First-principles data

r²SCAN run on tetragonal ZnTiPt6 (P4/mmm) finished: unit cell volume = 119.0 Å³, number of formula units Z = 1
r²SCAN run on tetragonal CsAgBr2 (P4/nmm) finished: unit cell volume (Z = 2) = 288.4 Å³
GGA-PBEsol run on rhombohedral Ga3Al4NAs6 (R3m) finished: unit cell volume (hexagonal axes) = 881.4 Å³, number of formula units Z = 3
r²SCAN run on MnTaMoIr (F-43m) (remark: doubtful) finished: unit cell volume (Z = 4) = 244.7 Å³, volume per atom = 15.30 Å³
PET-MAD-S 1.6 (machine-learned potential) run on tetragonal LaNi2Ge2 (I4/mmm) finished: unit cell volume = 171.2 Å³, number of formula units Z = 2
B3LYP run on face-centered cubic elemental rhodium finished: unit cell volume = 56.80 Å³, number of atoms in the cell = 4
GGA-PBEsol run on hexagonal SrPd5 (P6/mmm) finished: unit cell volume (6 atoms) = 108.4 Å³
PET-MAD-S 1.6 (machine-learned potential) run on HfV2Mo3 (Cmmm) finished: unit cell volume (Z = 2) = 189.4 Å³
GGA-PBE run on tetragonal AlGaB2P4 (P-42m) finished: unit cell volume (8 atoms) = 128.1 Å³
r²SCAN run on Rh2Al2Ge (C2/m) finished: unit cell volume (Z = 2) = 153.3 Å³
r2SCAN+U run on monoclinic Mn13Ga4Ge2Sb2O28 (C2/m) finished: unit cell volume = 1188 Å³, number of formula units Z = 2
HSE run on zircon-type titanium orthosilicate finished: unit cell volume (24 atoms) = 230.5 Å³, volume per atom = 9.603 Å³
r²SCAN run on tetragonal Pd2CoNiGe2 (P-4m2) finished: unit cell volume (6 atoms) = 80.73 Å³
r²SCAN run on hexagonal Li2Hg (P6222) finished: unit cell volume = 156.3 Å³, number of formula units Z = 3, volume per atom = 17.37 Å³
PBEsol+D3(BJ) run on As2SSe2 (R-3m) finished: unit cell volume (hexagonal axes, Z = 3) = 315.0 Å³
r²SCAN run on LaPt2Si (Cmcm) finished: unit cell volume = 319.8 Å³, number of atoms in the cell = 16
GGA-PBEsol run on orthorhombic W2Ru2CN (Imm2) finished: unit cell volume = 141.4 Å³, number of formula units Z = 2, volume per atom = 11.78 Å³
r²SCAN run on orthorhombic TlAgF2 (Amm2) finished: unit cell volume (8 atoms) = 134.5 Å³
HSEsol run on rhombohedral Y3SbO6 (R-3) finished: unit cell volume (hexagonal axes) = 886.2 Å³, number of atoms in the cell = 60
GGA-PBEsol run on monoclinic ZrNbTi2Ge2Si6 (C2) finished: unit cell volume = 358.5 Å³, number of formula units Z = 2
HSE run on Ba2Au (I4/mmm) finished: unit cell volume = 255.8 Å³, number of formula units Z = 2
r²SCAN run on tetragonal Ti3RuRh2 (P4/mmm) finished: unit cell volume (Z = 1) = 87.71 Å³, volume per atom = 14.62 Å³
GGA-PBEsol run on rhombohedral rubidium niobate (R3m) finished: unit cell volume (hexagonal axes, Z = 3) = 201.2 Å³
optPBE-vdW run on tetragonal RhPtAl2 (P4/mmm) finished: unit cell volume = 56.91 Å³, number of atoms in the cell = 4